1. Co2B [Pnma]: SevenNet-l3i5 (machine-learned potential) (remark: doubtful: it relaxed to a cell whose proportions differ from the given one's by over 8%) unit cell volume (Z = 4) 107.0 Å³
2. monoclinic Pt2PdB2 [Cc]: r²SCAN conventional cell volume (Z = 4) 244.4 Å³
3. Os2Ru2GeSn3 [P1]: PBE unit cell volume 139.2 Å³, number of atoms in the cell 8
4. Pr [P63/mmc]: PBEsol+U cell volume V 68.63 Å³, number of atoms in the cell 2